Within a learned potential, quasi-harmonic to first order, at constant pressure, without any electrons' part, on a structure that the potential relaxed and DFT didn't, h-yttrium manganite (YMnO3) [No. 185] is found to have a heat capacity at constant pressure at 300 K by a learned potential of 98.5 J/(mol K).
Within a learned potential, quasi-harmonic to first order, at constant pressure, without any electrons' part, on a structure that the potential relaxed and DFT didn't, BeF₇LiTi [No. 146] is found to have a heat capacity at constant pressure at 300 K by a learned potential of 190 J/(mol K).
Within a learned potential, quasi-harmonic to first order, at constant pressure, without any electrons' part, on a structure that the potential relaxed and DFT didn't, cubic spinel zinc indate (ZnIn2O4) is found to have a heat capacity at constant pressure at 300 K by a learned potential of 138.6 J/(mol K).
Hf₃Tc₄W₂Zn [No. 123] was studied in a learned potential, quasi-harmonic to first order, at constant pressure, without any electrons' part, on a structure that the potential relaxed and DFT didn't, where its heat capacity at constant pressure at 300 K by a learned potential equals 238 J/(mol K).
Within a learned potential, quasi-harmonic to first order, at constant pressure, on a structure that the potential relaxed and DFT didn't, magnesium orthogermanate (Mg2GeO4) [No. 227] is found to have a heat capacity at constant pressure at 300 K by a learned potential of 122.5 J/(mol K).
Within a learned potential, quasi-harmonic to first order, at constant pressure, without any electrons' part, on a structure that the potential relaxed and DFT didn't, Co₄FeGa [No. 156] is found to have a heat capacity at constant pressure at 300 K by a learned potential of 140.4 J/(mol K).
Within a learned potential, quasi-harmonic to first order, at constant pressure, without any electrons' part, on a structure that the potential relaxed and DFT didn't, Ti2S [Pnnm] is found to have a heat capacity at constant pressure at 300 K by a learned potential of 66.0 J/(mol K).
Ga₂LaMg₃ [No. 12] was studied in a learned potential, quasi-harmonic to first order, at constant pressure, without any electrons' part, on a structure that the potential relaxed and DFT didn't, where its heat capacity at constant pressure at 300 K by a learned potential equals 144.0 J/(mol K).
Y8CP6 [Fm-3m] was studied in a learned potential, quasi-harmonic to first order, at constant pressure, on a structure that the potential relaxed and DFT didn't, where its heat capacity at constant pressure at 300 K by a learned potential equals 340 J/(mol K).
Within a learned potential, quasi-harmonic to first order, at constant pressure, without any electrons' part, on a structure that the potential relaxed and DFT didn't, Er₄Ge₄Li [No. 62] is found to have a heat capacity at constant pressure at 300 K by a learned potential of 216.0 J/(mol K).
Within a learned potential, quasi-harmonic to first order, at constant pressure, on a structure that the potential relaxed and DFT didn't, Ti2Cu2B3 [Cmcm] is found to have a heat capacity at constant pressure at 300 K by a learned potential of 126.7 J/(mol K).
spinel zinc gallate (ZnGa2O4) was studied in a learned potential, quasi-harmonic to first order, at constant pressure, without any electrons' part, on a structure that the potential relaxed and DFT didn't, where its heat capacity at constant pressure at 300 K by a learned potential equals 130.9 J/(mol K).
Within a learned potential, quasi-harmonic to first order, at constant pressure, on a structure that the potential relaxed and DFT didn't, MgNi₂Sn [No. 225] is found to have a heat capacity at constant pressure at 300 K by a learned potential of 96.4 J/(mol K).
GeRu₂V₂ [No. 166] was studied in a learned potential, quasi-harmonic to first order, at constant pressure, without any electrons' part, on a structure that the potential relaxed and DFT didn't, where its heat capacity at constant pressure at 300 K by a learned potential equals 115.5 J/(mol K).
NaSe₈Zr₄ [No. 166] was studied in a learned potential, quasi-harmonic to first order, at constant pressure, without any electrons' part, on a structure that the potential relaxed and DFT didn't, where its heat capacity at constant pressure at 300 K by a learned potential equals 312 J/(mol K).
Cd3Sc2Ge3S12 [P312] was studied in a learned potential, quasi-harmonic to first order, at constant pressure, without any electrons' part, on a structure that the potential relaxed and DFT didn't, where its heat capacity at constant pressure at 300 K by a learned potential equals 448 J/(mol K).